DFT-r2SCAN run on oP10-CrB₄ finished: magnetic moment per formula unit = 0.00 μB
r²SCAN+U run on monoclinic CrF₂ (P2₁/c, monoclinic) finished: total spin moment = 4.00 μB per formula unit
DFT-r2SCAN run on orthorhombic CuGe (Cmcm, orthorhombic) finished: M_tot = 0.00 μB per formula unit
DFT-r2SCAN run on hexagonal RhPtSb₂ (P6̄m2, hexagonal) finished: magnetic moment = 0.00 μB per formula unit
DFT-r2SCAN run on Er5P4S (I4/m) (remark: 4f moments left out) finished: net magnetic moment = 0.00 μB per formula unit
DFT-r2SCAN run on trigonal In₃N (P3̄m1, trigonal) finished: magnetic moment = 0.00 μB/formula unit
DFT-r2SCAN run on rhombohedral AgMoO₃ (R3̄c, rhombohedral) finished: magnetic moment per formula unit = 0.21 μB
DFT-PBE run on orthorhombic Sc₅Co₄Si₆ (Immm, orthorhombic) finished: net moment per formula unit = 0.00 μB
r²SCAN+rVV10 run on monoclinic Ag₂CdSiTe₂Se₂ (C2, monoclinic) finished: magnetic moment = 0.00 μB/formula unit
PBEsol+SOC run on YVOSe2 (C2/m) finished: magnetic moment per formula unit = 2.00 μB
DFT-PBEsol run on tetragonal Pr₂Fe₂O₃Se₂ (I4/mmm, tetragonal) (remark: other calculations of this phase find no net moment) finished: net magnetic moment = 10.73 μB per formula unit
DFT-r2SCAN run on NbPt6Ga (P4/mmm) finished: magnetic moment = 0.00 μB/formula unit
r²SCAN+rVV10 run on tetragonal Y₂RhIrTe₂ (I4̄2d, tetragonal) finished: net moment m per formula unit = 0.00 μB
r²SCAN+rVV10 run on monoclinic AuPClF₃ (P2₁/m, monoclinic) finished: total magnetic moment = 0.00 μB/formula unit
DFT-PBE run on monoclinic LiHB₂O₄ (Pc, monoclinic) finished: net moment m per formula unit = 0.00 μB
DFT-r2SCAN run on trigonal Sn(SO₃)(SO₄) (P3, trigonal) finished: magnetic moment per formula unit = 0.00 μB
DFT-r2SCAN run on Y8PdGa2 (C2/m) finished: total magnetic moment = 0.00 μB per formula unit
DFT-PBE run on tetragonal CaMnFeBi₂ (I4̄m2, tetragonal) (remark: another spin order may be lower) finished: total magnetic moment per formula unit = 4.87 μB
DFT-PBEsol run on triclinic La₂Tm₃Ru₂ (P1̄, triclinic) (remark: 4f moments left out) finished: total spin moment per formula unit = 0.00 μB
DFT-r2SCAN run on cubic TlTaO₃ (Pm3̄m, cubic) finished: magnetic moment = 0.00 μB per formula unit
DFT-PBEsol run on orthorhombic Mn₂Fe₃Al₃ (Pmmm, orthorhombic) (remark: doubtful: it relaxed to a cell whose proportions differ from the given one's by over 8%; another spin order may be lower) finished: net magnetic moment = 10.82 μB/formula unit
DFT-PBEsol run on tetragonal LiBaAl₃ (I4mm, tetragonal) finished: total magnetic moment = 0.00 μB per formula unit
DFT-r2SCAN run on trigonal Nb₄CuC₃Bi (P3m1, trigonal) finished: magnetic moment per formula unit = 0.00 μB
r²SCAN+rVV10 run on tetragonal NaCu₂GeSe₄ (I4̄2m, tetragonal) (remark: the magnetic order is undecided) finished: magnetic moment = 0.94 μB per formula unit